DFT results

calcium magnesium manganese oxide (CaMgMn2O4) (Pc, #7) / r2SCAN, for one domain at 0 K / absolute c-axis piezoelectric strain coefficient d33: 31.9 pC/N